[r2SCAN] Zr2Se in Pnnm: magnetic moment = 0.00 μB/formula unit
[r2SCAN+rVV10] Cd2Mn5Fe2S10 in C2: total magnetization = 0.00 μB per formula unit
[SOGGA] Fe2Pt2PdMn3 in C2/m (remark: another spin order may be lower): net magnetic moment = 15.95 μB/formula unit
[r2SCAN] β-iron disilicide: net moment = 0.00 μB/formula unit
[r2SCAN] Fe5Ni2 in I4/mmm (remark: the magnetic order is undecided): total spin moment = 15.12 μB/formula unit
[r2SCAN+rVV10] Rb5AmO4 in Pmmn: total magnetic moment per formula unit = 0.00 μB
[r2SCAN+rVV10] ZnCO3·5H2O in P1: net moment per formula unit = 0.00 μB
[HISS] Ta2CrS5Se in Cm: net moment per formula unit = 2.00 μB